Compound & Symmetry & Method & Remark & Total magnetic moment [μB per formula unit] \\
\hline
gamma-Ti3O5 & C2/c & r2SCAN & - & 2.0 \\
Ca3InSnI5 & P3m1 & optB86b-vdW & - & 0.00 \\
Sc₂BAs₃O₁₂ & P6₃/m, #176 & r2SCAN & - & 0.00 \\
Fe6Co & I4/mmm & PBEsol+SOC & - & 15.57 \\
Na2Ta2CSb2 & I4/mmm & r2SCAN & - & 0.00 \\
KBa & P-6m2 & PBE & - & 0.00 \\
ZrTi₇V₁₆O₅₆ & R3̄, #148 & r2SCAN & - & 0.00 \\
GdS & Fm3̄m, #225 & WC & not the ground state & 6.81 \\
YZrCo6B4 & P6/mmm & r2SCAN & the magnetic order is undecided & 0.61 \\
B2 TiCo & - & r²SCAN+SOC & - & 0.89 \\
Am₃Si₂B₆O₁₆ & P1̄, #2 & r2SCAN & - & 21.00 \\
Fr₂MnI₅Cl & I4mm, #107 & HSE06 & another spin order may be lower & 3.00 \\
Ti₃VW₂Rh₃Ga₃ & Imm2, #44 & HISS & not the ground state & 6.82 \\
TaOCl₂ & C2/m, #12 & r²SCAN+rVV10 & - & 0.00 \\
TaNbO₅ & Pmc2₁, #26 & r²SCAN+rVV10 & - & 0.00 \\
MoVSTe₃ & P3m1, #156 & PBE+D3(BJ) & another spin order may be lower & 0.75 \\
Y2Co8GaAl & Cmmm & PBE & another spin order may be lower & 8.14 \\
Ti3Al2Si4 & Amm2 & r2SCAN & - & 0.00 \\
Rb₅AlO₄ & P2₁/c, #14 & r2SCAN & - & 0.00 \\
HgBe₃Te₄ & I4̄2m, #121 & HSE06 & - & 0.00 \\
Cu4Si3O8 & R-3m & r²SCAN+U & - & 0.00 \\
BaLaAuSn & F4̄3m, #216 & PBE & - & 0.00 \\
Ag₃NpI₂Br₆ & C2/m, #12 & r²SCAN+rVV10 & - & 0.00 \\
Ag₂O₃ & Fdd2, #43 & r²SCAN+rVV10 & - & 0.00 \\
B₄CO₄ & I4̄, #82 & r2SCAN & - & 0.00 \\
MgGeTeO₆ & P4₂nm, #102 & r²SCAN+rVV10 & - & 0.00 \\
Mn4NF5 & P1 & r²SCAN+U & - & 0.00 \\
chalcopyrite CdSnAs₂ & - & HSE06+D3 & - & 0.00 \\
Th₃Pd₁₂Hg & P4/mmm, #123 & r2SCAN & - & 0.00 \\
Li₂Zn₂InGaP₄ & Pmm2, #25 & r2SCAN & - & 0.00 \\
TiRh₂Cu & P4₂/mmc, #131 & r2SCAN & - & 0.00 \\
V₂Ga₅ & P4/mbm, #127 & r²SCAN+rVV10 & - & 0.00 \\